- ZnMg4Se2Te3 in C2/m: PET-OMat-S (machine-learned potential) lowest zone-center optical phonon frequency (negative if imaginary) -75.41 cm⁻¹